Simulation summary

## CdHg2ZnS4 in P3m1, No. 156
DFT (LDA) results
cell volume V: 182.7 Å³
number of atoms in the cell: 8
volume per atom: 22.84 Å³

## V3Cr3Ga2 in Pmm2, No. 25
DFT-PBE results
unit cell volume: 103.0 Å³
number of formula units Z: 1

## Pb3CdTe4 in P4/mmm, No. 123
DFT-r2SCAN results
conventional cell volume: 266.6 Å³
number of formula units Z: 1

## ordered InAs0.25P0.75 in P-43m, No. 215
DFT-PBE results
volume of the unit cell (8 atoms): 217.6 Å³

## In2S3 in R-3c
DFT-HSE06 results
unit cell volume (hexagonal axes, 30 atoms): 663.8 Å³

## ZrNb2CN2 in I4/mmm, No. 139
MACE-MPA-0 (machine-learned potential) results
cell volume: 139.8 Å³
number of formula units Z: 2

## Mg2Cd3S2Se3 in Cm, No. 8
MACE-MPA-0+D3(BJ) (machine-learned potential) results
volume of the conventional unit cell: 524.3 Å³
number of formula units Z: 2

## antifluorite Mg2C
r2SCAN+rVV10 results
cell volume: 158.6 Å³
number of formula units Z: 4

## AcNiSn2 in Cmcm, No. 63
DFT-r2SCAN results
unit cell volume (16 atoms): 398.9 Å³

## Li6NiCo2O6F3 in P-1, No. 2
r2SCAN+U results
unit cell volume (Z = 1): 144.7 Å³

## HfZrN2 in C2
DFT-PBEsol results
cell volume V (24 atoms): 278.0 Å³

## Sc5Zr2TiN8 in R-3m
DFT-r2SCAN results
unit-cell volume (hexagonal axes): 541.0 Å³
number of atoms in the cell: 48

## NbTiV2O8 in Pm
DFT-PBE results
unit cell volume (Z = 1): 130.0 Å³

## PdPtNi2O4 in C2/m, No. 12
MACE-MPA-0 (machine-learned potential) results
unit cell volume (Z = 2): 179.9 Å³
volume per atom: 11.24 Å³

## YBi2O4I in P4/mmm
r2SCAN+rVV10 results
cell volume V: 145.4 Å³
number of formula units Z: 1
volume per atom: 18.17 Å³

## LiInS2 in R-3m, No. 166
DFT-PBEsol results
cell volume (hexagonal axes, Z = 3): 219.4 Å³